Computed values

At the r2SCAN meta-GGA level, the (001) surface of SrCaCuGeSi2 (space group Fmmm) (ending in half a plane of Ca over Ge) shows an outer atoms move out from slab middle (Ca) of -0.32 Å.
At the r2SCAN meta-GGA level, monoclinic Sb6TeSe3 (space group #6) shows a density of states within about 0.4 eV of the Fermi level of 0.398 states/eV per atom and an energy of mixing from Sb3Te2 and Sb3Se2 in the R-3m structure of 2.627 meV/atom.